First-principles data

We ran r²SCAN+rVV10 on melt-quenched amorphous SnZnInOx (Sn:Zn:In = 46:32:22) (remark: a learned potential made the glass) and found that its density is 6.464 g/cm3, its Young's modulus is 113 GPa, its ⟨CN_cation⟩ is 5.39, its bond length (mean) is 2.077 Å and its per-atom formation energy is -1.72 eV/atom.
We ran r2SCAN on Mn4Al3 (space group C2/m) and found that its pressure shift rate of the highest-frequency vibrational mode is 5.4 cm-1/GPa, its mode Grüneisen parameter of the highest-frequency phonon is 1.20, its min. Grüneisen γ (modes ≥ 50 cm-1) is -0.4 and its B0 is 73 GPa.